Simulation summary

CuAu-ordered InGaP₂ by r²SCAN => high-frequency relative permittivity 9.66, ε_ion 2.62, refractive index 3.11, birefringence δ 0.014, reflectance in the transparent region below the gap 0.263, electronic contribution to the polarizability 16.2 Å³ per formula unit
Zn₅In₂S₈ [I4̄m2, #119], calculated at 300 K by r²SCAN => single-grain lattice thermal conductivity κ_l (a axis, 100 nm grain) 4.0 W/mK, phonon thermal conductivity in the b direction inside one 100 nm grain 4.0 W/mK, lattice thermal conductivity κ_L of an individual 100 nm crystallite along the c axis 4.2 W/mK
La₆RuRh₂Pt [R3, #146] by r²SCAN => ρλ along the worst axis 37.9 ×10⁻¹⁶ Ω m²
La₂PtAg [P2₁/m, #11] by r²SCAN => wavelength of the reflectance dip 480 nm, reflectivity at the dip 37 %
Sr₃ThS₇ [Imm2, #44] by r2SCAN+rVV10 => convex hull distance ΔE_hull 13 meV/atom, cohesive energy (E_coh) 5.06 eV per atom, density 4.25 g/cm^3, energy of formation including the spin-orbit interaction -1.993 eV per atom
Mn3Ge [Pmmn] by r²SCAN => upper limit of the phonon spectrum 272 1/cm, mean phonon frequency 175 1/cm, Debye temperature from the mean phonon frequency 337 K, largest phonon band gap 0 1/cm, zero-point energy 32.6 meV/atom, constant-volume specific heat (Cv, 298 K) 0.394 J/(g K)
CsErCdTe₃ [Cmcm, #63], Cd-on-Cs antisite (CdCs), under the most favorable growth conditions for the defect by r2SCAN+rVV10 with HSE06 band edges => formation energy in the +1 charge state with the Fermi level at the valence band maximum 0.81 eV, formation energy in the 0 charge state with the Fermi level at the valence band maximum 1.42 eV, formation energy in the -1 charge state with the Fermi level at the valence band maximum 2.35 eV
amorphous Ta2O5, Zr on Ta's site, mean over sites, Fermi level at the valence band's top, against ω-Zr and bcc Ta by r²SCAN (remark: the same calculation in HSE06 failed its lab check; a learned potential made the glass) => formation energy in charge state 0 0.96 eV, formation energy in charge state -1 1.26 eV, formation energy in charge state -2 5.08 eV